compound & symmetry & functional & result \\
\hline
K$_2$WMo$_2$ReO$_{12}$ & R-3m & the Boltzmann equation for a metal (on r²SCAN's electron-phonon coupling, with PBEsol's spin-orbit correction) & r2SCAN electron mean free path at room temperature, including any spin-orbit correction 9.7 nm; phonon-limited electrical resistivity at room temperature 21.21 μΩ-cm; ρ(300 K) for 8 nm × 8 nm wire (r2SCAN, SOC-corrected where applicable) 40.6 μΩ-cm; Drude momentum relaxation time of electrons at room temperature in r2SCAN, with any spin-orbit coupling correction included 14.1 fs; r2SCAN electrical resistivity anisotropy ratio (max/min, including any SOC correction) 1.35; minimum over directions of the phonon-limited resistivity ρ at room temperature (r2SCAN, with SOC correction if any) 19.36 μΩ-cm \\
NaYb(CO3)2 & Pmc21 & r2SCAN meta-GGA & occupation n_5d per Yb atom 1.1; normalized first moment of the occupied Yb 5d projected density of states about the VBM -4.27 eV; occupation n_4f per Yb atom 13.1; normalized first moment of the occupied Yb 4f projected density of states about the VBM -1.52 eV; occupation n_2p per C atom 1.4; normalized first moment of the occupied C 2p projected density of states about the VBM -6.12 eV \\
Ir$_5$Ga & Cmmm & r2SCAN meta-GGA & gallium electric field gradient (V$_{zz}$) 0.88 ×10²¹ V/m²; asymmetry parameter of the electric field gradient at Ga 0.63; absolute value of the nuclear quadrupole coupling constant of gallium 3.65 MHz; highest zero-field quadrupole resonance frequency of the Ga nuclei 1.95 MHz \\
CuBe$_2$GaTe$_4$ & I-42m & r2SCAN meta-GGA & largest principal value of the r2SCAN BTE lattice thermal conductivity tensor at room temperature 20.95 W/(m·K) \\
CaTi$_2$Rh$_3$ & P4/mmm & r2SCAN meta-GGA & density of states at the Fermi energy 0.63 per eV per atom \\
HgIn$_4$As$_4$Se & R3m & HSE06 with spin–orbit coupling & hole effective mass along the heaviest direction 1.4 m0; density of states effective mass of holes 0.34 m0; effective density of states in the valence band at room temperature 5.1e+18 cm⁻³ \\
NiCrTiS$_4$ & Imma & r2SCAN meta-GGA & average atomic basin volume of nickel from Bader analysis 12.8 Å3; average atomic basin volume of chromium from Bader analysis 9.6 Å3; average atomic basin volume of titanium from Bader analysis 9.0 Å3; average atomic basin volume of sulfur from Bader analysis 22.1 Å3 \\
rhombohedral Al$_2$O$_3$(01-12) deposited on antifluorite Na$_2$Te(110) & - & r²SCAN+rVV10 & interface separation energy 0.558 J m⁻²; shortest nearest-neighbour distance across the interface 2.33 Å; interface dipole (ID) 0.148 eV \\